Computed values

Calculations on YScO2 (R-3m, no. 166) (at 12 GPa) with SevenNet-0 (machine-learned potential) yield a lowest optical phonon at the zone centre (negative if imaginary) of 66.41 cm⁻¹.

Calculations on C4H4I2ZnN2 (C2/c, no. 15) with HSE06+D3(BJ) yield a theoretical band gap of 2.58 eV.